Simulation summary

[r2SCAN+rVV10] orthorhombic RhTaTe₄ (space group Pmn2₁): cell volume per atom = 26.6 A^3/atom
[BEEF-vdW] hexagonal Sn₂PdTi₆ (space group P6̄2m): cell volume per atom = 18.3 A^3/atom
[PET-MAD-S 1.6 (machine-learned potential)] tetragonal Ga₃ZnCa (space group I4̄m2): cell volume per atom = 19.1 A^3/atom
[HSE06 with spin–orbit coupling] junction between Si and Si₀.₇₁₈₇₅Ge₀.₁₈₇₅Sn₀.₀₉₃₇₅, pseudomorphic on Si₀.₆₈₇₅Ge₀.₃₁₂₅(001): conduction band offset of Si₀.₇₁₈₇₅Ge₀.₁₈₇₅Sn₀.₀₉₃₇₅ with respect to Si = 0.231 eV, computed Eg(Si) = 0.918 eV, computed Eg(Si₀.₇₁₈₇₅Ge₀.₁₈₇₅Sn₀.₀₉₃₇₅) = 0.742 eV
[r2SCAN meta-GGA] orthorhombic Ca₅Sr (space group Amm2): shortest Sr–Sr distance = 4.00 angstrom
[r2SCAN+rVV10] β-BiCsS₂ (space group P2₁/c): Cs root mean square displacement (1D RMSD) at 298 K = 0.173 angstrom, Bi root mean square displacement (1D RMSD) at 298 K = 0.144 angstrom, S root mean square displacement (1D RMSD) at 298 K = 0.173 angstrom
[r2SCAN shifted to the HSE06 gap] monoclinic UK₂Rb₃O₆ (space group C2/m): static refractive index n(0) = 2.06, ion-clamped dielectric constant = 4.23, n(589 nm) = 2.02
[r2SCAN+rVV10] InAsTe3 (space group P21/m) (remark: may be too low, without LO-TO splitting): phonon cutoff frequency = 197 cm-1
[r2SCAN meta-GGA] orthorhombic Fe₅B₂ (space group Cmmm), (111) slab, top layer B, then Fe: isotropic surface stress f (tensile positive) = 2.8 N/m
[r2SCAN meta-GGA] amorphous Zr₆₃Ti₂₇Al₁₀ (at.%) (remark: a learned potential made the glass; this method failed its lab check): κ_tot at 600 K = 9.79 W m-1 K-1
[r2SCAN meta-GGA] rhombohedral MoCa₃O₆ (space group R3̄), at 600 K: κ_lat = 3.4 W m-1 K-1, lattice thermal conductivity κl in the absence of isotopic disorder = 3.4 W m-1 K-1, κph with boundary scattering for 100 nm grains = 2.7 W m-1 K-1, thermal diffusivity due to phonons = 1.2 mm²/s, isochoric heat capacity per unit volume = 2.80 MJ/(m³ K), heat-capacity-weighted anharmonic linewidth (% of frequency) = 4.5
[GFN1-xTB (tight binding)] cubic Pt₇Sb (space group Fm3̄m): cell volume per atom = 15.8 A^3/atom
[r2SCAN meta-GGA] Cr2Pt9Ag (space group P4/mmm): magnitude of the Cr spin magnetic moment with spin-orbit coupling = 3.16 μ_B
[r2SCAN+rVV10] tetragonal Sn₂ZnCdAs₄ (space group I4̄): cell volume per atom = 26.4 A^3/atom
[r2SCAN+rVV10] monoclinic InBiS₃ (space group P2₁/m): principal EFG component Vzz at the Bi site = 11.8 ×10²¹ V/m², EFG asymmetry parameter η at the Bi site = 0.34, Bi NQCC (absolute value) = 121 MHz, highest-frequency Bi NQR line = 19.9 MHz, principal EFG component Vzz at the In site = 3.50 ×10²¹ V/m², EFG asymmetry parameter η at the In site = 0.60
[PBEsol+DMFT at 600 K with a fixed double counting, paramagnetic] tetragonal Al₄BeRh₃Fe₂ (space group P4/mmm), double counting: fixed, bands: pbesol, kelvin: 600: DMFT bandgap Eg in the PM phase = 0.0 eV, mass enhancement m*/m from DFT+DMFT = 2.18, coefficient of the T-linear electronic heat capacity per formula unit in DMFT = 52.9 mJ/(mol K²), maximum persistent local magnetic moment along one axis in the paramagnetic state (DMFT) = 0.92 μ_B, highest DMFT-calculated instantaneous local moment along the quantization axis = 1.89 μ_B